First-principles data

Q: What does GGA-PBEsol give for tetragonal ordered Mg0.8Zn0.2Se (I-4m2, No. 119)?
A: The lowest optical phonon at the zone centre (negative if imaginary) is 45.43 cm⁻¹, the mean electronic relative permittivity is 5.204, the long-wavelength refractive index (mean over directions) is 2.281 and the birefringence (extraordinary less ordinary index) is -0.028.

Task: estimate the PBEsol+DMFT result for the (110) cubic Rh2NiGe surface (Fm-3m, No. 225) (t_film = 6.2 Å).
Answer: largest lasting moment of a d shell in the paramagnet 0.745 μB and largest instantaneous moment of a d shell 1.203 μB

Q: What does r2SCAN + spin-orbit coupling give for n-type carriers in monoclinic rubidium disilicate (Rb2Si2O5) (C2/c, No. 15)?
A: The highest power factor over relaxation time (300 K) is 3.1 ×10¹⁰ W/(m K² s) and the highest power factor over relaxation time (900 K) is 15 ×10¹⁰ W/(m K² s).

Q: What does r2SCAN+rVV10 give for monoclinic La4SnAs2Te (P2/m, No. 10)?
A: The interband ε2 (0.5 eV) is 26, the interband ε2 (0.75 eV) is 20, the interband ε2 (1 eV) is 13, the interband ε2 (1.25 eV) is 10, the interband ε2 (1.5 eV) is 8.6 and the interband ε2 (2 eV) is 7.9.

Task: estimate the r2SCAN+U+rVV10 shifted to the HSE06 gap result for tetragonal K2CuMnBr6 (I4/m, No. 87).
Answer: refractive index at 589 nm (across c) 2.13 and refractive index at 589 nm (along c) 1.78

Task: estimate the GGA-PBEsol result for MgZrIrRh (P-42m) (remark: without LO-TO splitting).
Answer: highest zone-center phonon 343 cm-1

Q: What does r²SCAN give for Mg2Fe3Ge4 (Fmmm)?
A: The mean Bader basin volume (Mg) is 6.3 Å³, the mean Bader basin volume (Fe) is 15.0 Å³ and the mean Bader basin volume (Ge) is 21.0 Å³.

Task: estimate the r²SCAN result for hexagonal TaWIr6 (P-6m2, No. 187) ((0001) in-plane biaxial strain of -1%).
Answer: calculated band gap 0.00 eV

Q: What does r2SCAN+rVV10 give for orthorhombic Ba3GeAs4 (Pnma, No. 62)?
A: The hole mass (along b) is 0.47 m_e, the hole mass (along c) is 0.96 m_e and the hole mass (along a) is 1.1 m_e.

Q: What does r²SCAN give for trigonal MgPd3In2 (P-3m1, No. 164)?
A: The formation energy is -0.67 eV/atom.

Task: estimate the r²SCAN result for tetragonal Sr2Au3Zn4Sn (P-4m2, No. 115).
Answer: mean Bader charge (Sr) 1.44 e, mean Bader charge (Au) -1.11 e, mean Bader charge (Zn) 0.15 e and mean Bader charge (Sn) -0.14 e

Task: estimate the HSE result for trigonal ordered In0.75Al0.25As (P3m1, No. 156) ((0001) in-plane biaxial strain of -0.75%).
Answer: lowest optical phonon at the zone centre (negative if imaginary) 39.00 cm⁻¹

Task: estimate the r²SCAN result for hexagonal Mg3Ir3Ga2B (P-62m, No. 189).
Answer: plasma frequency 3.11 eV, rms Fermi velocity 3.88 ×10⁵ m/s, resistivity times mean free path 21.0 ×10⁻¹⁶ Ω m², lowest plasma frequency 2.18 eV, highest plasma frequency 4.43 eV and resistivity times mean free path along best axis 10.7 ×10⁻¹⁶ Ω m²

Q: What does r²SCAN give for tetragonal TiNbCN (P4/mmm, No. 123)?
A: The density is 6.617 g/cm³, the mean distance to the nearest neighbour is 2.175 Å, the lattice constant a is 3.102 Å, the lattice constant c is 4.350 Å and the mean distance from the Ti site to its 6 nearest neighbours is 2.187 Å.

Task: estimate the GGA-PBEsol result for trigonal RbCdLaF6 (P312, No. 149) (remark: doubtful).
Answer: hole mass (harmonic mean over directions) 6.477 m_e

Task: estimate the r²SCAN result for tetragonal MgZrHg2 (P4/mmm, No. 123).
Answer: permittivity at 633 nm (ε1) 4.4 and permittivity at 633 nm (ε2) 20